First-principles data

rhombohedral Ag2SrSnCl6 (R3, no. 146) by DFT-LDA -> conventional cell volume (hexagonal axes, 30 atoms) 753.8 Å³
cubic ZrAu2Zn (Fm-3m, no. 225) by rSCAN -> unit cell volume 285.2 Å³, number of atoms in the cell 16
triclinic C6H10Cl4N4Pt (P-1, no. 2) by r²SCAN+D3(BJ) -> unit cell volume (25 atoms) 307.0 Å³
zinc-blende BeS (F-43m) by r²SCAN -> unit cell volume (Z = 4) 115.7 Å³
rock-salt BaS (Fm-3m, no. 225) by GGA-PBE -> cell volume 265.7 Å³, number of atoms in the cell 8
rhombohedral TiRuO3 (R3c, no. 161) by MACE-MPA-0 (machine-learned potential) -> unit cell volume (hexagonal axes) 313.2 Å³, number of atoms in the cell 30
Ti2NbCN2 (I4/mmm) by optB86b-vdW -> unit cell volume 121.2 Å³, number of formula units Z 2
orthorhombic InS (Cmcm, no. 63) by PET-OMat-S+D3(BJ) (machine-learned potential) -> unit cell volume (16 atoms) 413.9 Å³
SiAs (R3m) by r²SCAN+D3(BJ)+SOC -> unit cell volume (hexagonal axes, 12 atoms) 271.7 Å³
orthorhombic Cd2Au2S3 (F222, no. 22) by r²SCAN -> conventional cell volume 684.9 Å³, number of formula units Z 4
trigonal CuSn2Sb3 (P3m1, no. 156) by r²SCAN+rVV10 -> unit cell volume (Z = 1) 165.2 Å³
tetragonal In2MnF4 (I4/mmm, no. 139) by CHGNet 0.3.0 (machine-learned potential) -> conventional cell volume 247.4 Å³, number of formula units Z 2
Sn7C3 (Imm2) by r²SCAN -> volume of the conventional unit cell 455.1 Å³, number of atoms in the cell 20
CeRu4Sb12 (Im-3) by rVV10 -> conventional cell volume 853.1 Å³, number of atoms in the cell 34
monoclinic Ag2In2SeS3 (Pm, no. 6) by r²SCAN -> volume of the conventional unit cell 206.5 Å³, number of formula units Z 1
trigonal TlBaLaI6 (P312, no. 149) by r²SCAN -> unit cell volume 538.2 Å³, number of atoms in the cell 9